Calculated properties

- BaMgF4 (Cmcm): r²SCAN electron effective mass m* 0.52 m_e
- MgNi3As2 (C2/m): r²SCAN number of 3d electrons per nickel atom in filled states 8.9, occupied Ni 3d band center relative to the Fermi level -2.18 eV, number of 4s electrons per arsenic atom in filled states 1.7, occupied As 4s band center relative to the Fermi level -12.36 eV, number of 4p electrons per arsenic atom in filled states 4.1, occupied As 4p band center relative to the Fermi level -4.80 eV
- WMo4Si3 (I4/mcm): r²SCAN average Bader volume of W 15.0 Å^3, average Bader volume of Mo 14.5 Å^3, average Bader volume of Si 13.7 Å^3
- La4AsSe3 (Cmmm): r2SCAN+rVV10 DOS(E_F) 0.49 per eV per atom